Computed values

Crystal; Symmetry; Functional; Remark; Result
GdNbO4 (gadolinium niobium oxide); I41/a, No. 88; r2SCAN; has imaginary modes; "largest imaginary phonon frequency -13 cm^-1; highest phonon frequency ω_max 819 cm^-1; highest LO phonon frequency at Γ 812 cm^-1"
vanadomalayaite (CaVSiO5); -; r²SCAN+U; has imaginary modes; "largest imaginary phonon frequency -207 cm^-1; highest phonon frequency ω_max 1014 cm^-1; highest LO phonon frequency at Γ 1001 cm^-1"
BaSr2SnO5; Immm; r2SCAN; has imaginary modes; "largest imaginary phonon frequency -70 cm^-1; highest phonon frequency ω_max 770 cm^-1; highest LO phonon frequency at Γ 770 cm^-1"
Ag1 F5 Ge1; C2/c, No. 15; r2SCAN; has imaginary modes; "largest imaginary phonon frequency -43 cm^-1; highest phonon frequency ω_max 726 cm^-1; highest LO phonon frequency at Γ 726 cm^-1"
Ge1 O5 Sr1 V1; C2/c, No. 15; r²SCAN+U; has imaginary modes; "largest imaginary phonon frequency -261 cm^-1; highest phonon frequency ω_max 866 cm^-1"
Ba2ZnMoN4 (barium zinc molybdenum nitride); Pmmn, No. 59; r2SCAN; has imaginary modes; "largest imaginary phonon frequency -36 cm^-1; highest phonon frequency ω_max 924 cm^-1; highest LO phonon frequency at Γ 924 cm^-1"
MnGe4Se5; I4; r2SCAN; has imaginary modes; "largest imaginary phonon frequency -19 cm^-1; highest phonon frequency ω_max 210 cm^-1; highest LO phonon frequency at Γ 210 cm^-1"
TbGa6; P4/nbm; r2SCAN; has imaginary modes; "largest imaginary phonon frequency -24 cm^-1; highest phonon frequency ω_max 266 cm^-1"
NiV2O6·4H2O; C2/c, No. 15; r²SCAN+U; has imaginary modes; "largest imaginary phonon frequency -38 cm^-1; highest phonon frequency ω_max 3657 cm^-1; highest LO phonon frequency at Γ 3657 cm^-1"